Sc2MnSnC (space group P4/mmm) by r²SCAN → plasma frequency 1.75 eV, rms Fermi velocity 3.38 ×10⁵ m/s, resistivity times mean free path 60.1 ×10⁻¹⁶ Ω m², lowest plasma frequency 1.63 eV, highest plasma frequency 1.95 eV, resistivity times mean free path along best axis 49.7 ×10⁻¹⁶ Ω m²
TiMoRe (space group Cmcm) by r²SCAN → plasma frequency 5.73 eV, rms Fermi velocity 6.78 ×10⁵ m/s, resistivity times mean free path 10.5 ×10⁻¹⁶ Ω m², lowest plasma frequency 4.31 eV, highest plasma frequency 6.63 eV, resistivity times mean free path along best axis 7.84 ×10⁻¹⁶ Ω m²
Mg2NiRh2PdZn2 (space group #115) by r²SCAN → plasma frequency 5.31 eV, rms Fermi velocity 6.22 ×10⁵ m/s, resistivity times mean free path 12.9 ×10⁻¹⁶ Ω m², lowest plasma frequency 5.05 eV, highest plasma frequency 5.43 eV, resistivity times mean free path along best axis 12.3 ×10⁻¹⁶ Ω m²
Y2CuAu3Ga4 (space group P-4m2) by r²SCAN → plasma frequency 5.56 eV, rms Fermi velocity 7.30 ×10⁵ m/s, resistivity times mean free path 12.3 ×10⁻¹⁶ Ω m², lowest plasma frequency 5.12 eV, highest plasma frequency 5.77 eV, resistivity times mean free path along best axis 11.1 ×10⁻¹⁶ Ω m²
BaRh2Ga5 (space group #71) by r²SCAN → plasma frequency 4.48 eV, rms Fermi velocity 6.02 ×10⁵ m/s, resistivity times mean free path 15.2 ×10⁻¹⁶ Ω m², lowest plasma frequency 3.69 eV, highest plasma frequency 5.58 eV, resistivity times mean free path along best axis 10.1 ×10⁻¹⁶ Ω m²
CaLa3GaSi3 (space group #25) by r²SCAN → plasma frequency 2.21 eV, rms Fermi velocity 3.25 ×10⁵ m/s, resistivity times mean free path 35.5 ×10⁻¹⁶ Ω m², lowest plasma frequency 0.79 eV, highest plasma frequency 3.14 eV, resistivity times mean free path along best axis 19.8 ×10⁻¹⁶ Ω m²
LuNiP (space group #194) by r²SCAN → plasma frequency 3.90 eV, rms Fermi velocity 4.85 ×10⁵ m/s, resistivity times mean free path 16.6 ×10⁻¹⁶ Ω m², lowest plasma frequency 3.59 eV, highest plasma frequency 4.04 eV, resistivity times mean free path along best axis 16.5 ×10⁻¹⁶ Ω m²
Sc3PdZn3Ge2 (space group #189) by r²SCAN → plasma frequency 2.89 eV, rms Fermi velocity 3.94 ×10⁵ m/s, resistivity times mean free path 25.3 ×10⁻¹⁶ Ω m², lowest plasma frequency 2.47 eV, highest plasma frequency 3.58 eV, resistivity times mean free path along best axis 16.2 ×10⁻¹⁶ Ω m²
GaSn2Bi (space group #123) by r2SCAN+rVV10 → plasma frequency 7.87 eV, rms Fermi velocity 11.8 ×10⁵ m/s, resistivity times mean free path 9.99 ×10⁻¹⁶ Ω m², lowest plasma frequency 7.46 eV, highest plasma frequency 8.64 eV, resistivity times mean free path along best axis 8.69 ×10⁻¹⁶ Ω m²
Hf3Rh5 (space group Pbam) by r²SCAN → plasma frequency 3.01 eV, rms Fermi velocity 3.72 ×10⁵ m/s, resistivity times mean free path 23.0 ×10⁻¹⁶ Ω m², lowest plasma frequency 2.74 eV, highest plasma frequency 3.14 eV, resistivity times mean free path along best axis 20.7 ×10⁻¹⁶ Ω m²
ZrTi5Co6 (space group #65) by r²SCAN → plasma frequency 4.04 eV, rms Fermi velocity 3.92 ×10⁵ m/s, resistivity times mean free path 12.6 ×10⁻¹⁶ Ω m², lowest plasma frequency 3.91 eV, highest plasma frequency 4.12 eV, resistivity times mean free path along best axis 12.1 ×10⁻¹⁶ Ω m²
Y4AuSeS2 (space group #10) by r²SCAN → plasma frequency 3.21 eV, rms Fermi velocity 4.08 ×10⁵ m/s, resistivity times mean free path 21.0 ×10⁻¹⁶ Ω m², lowest plasma frequency 2.75 eV, highest plasma frequency 3.60 eV, resistivity times mean free path along best axis 17.4 ×10⁻¹⁶ Ω m²